Calculated properties

r2SCAN run on SrBiTi2O6 [Fm-3m] (remark: the magnetic order is undecided) finished: total spin moment = 0.31 μB per formula unit
r2SCAN run on SnZnPr [Pnma, #62] (remark: 4f moments left out; the magnetic order is undecided) finished: net moment = 0.23 μB/formula unit
HSEsol run on C3H6B5P5O20 [P21, #4] finished: net magnetic moment = 0.00 μB/formula unit
r2SCAN+U run on Sr2BiNiO6 [I4/m] finished: total magnetic moment = 1.0 μB/formula unit
HSE06 run on PbIn3Ni4Zr4Li3 [R3m, #160] finished: magnetic moment = 0.00 μB per formula unit
r2SCAN run on Ru2Fe2ZrHfSi2 [P-4m2, #115] finished: total magnetic moment = 0.00 μB per formula unit
r2SCAN+rVV10 run on WCs2S4 [Pmn21, #31] finished: magnetic moment = 0.00 μB/formula unit
r2SCAN run on Ho2CsTe3 [P-3m1, #164] (remark: 4f moments left out) finished: magnetic moment = 0.00 μB/formula unit